Calculated properties

Hf3NbPd8 in #71
functional: BEEF-vdW
unit cell volume (Z = 2): 411.7 Å³

c-ZrO2
functional: r2SCAN+rVV10
unit cell volume: 131.2 Å³
number of atoms in the cell: 12

Sn4ZrGe5 in #160
functional: GGA-PBEsol
unit cell volume (hexagonal axes): 857.4 Å³
number of atoms in the cell: 30

SrAgBi in #129
functional: PET-OMAD-S (machine-learned potential)
unit cell volume (6 atoms): 172.4 Å³

BaBiS3 in #74
functional: r2SCAN meta-GGA
unit cell volume (20 atoms): 564.8 Å³
volume per atom: 28.24 Å³

EuCrN3 in #221
functional: GGA-PBE
unit cell volume: 54.45 Å³
number of atoms in the cell: 5
volume per atom: 10.89 Å³

CoPtNiAl in #160
functional: EAM (force field)
remark: doubtful: it relaxed to a cell whose proportions differ from the given one's by over 8%
unit cell volume (hexagonal axes, 12 atoms): 157.8 Å³
volume per atom: 13.15 Å³

CsRb2RhO4 in #119
functional: SevenNet-0 (machine-learned potential)
unit cell volume (16 atoms): 359.2 Å³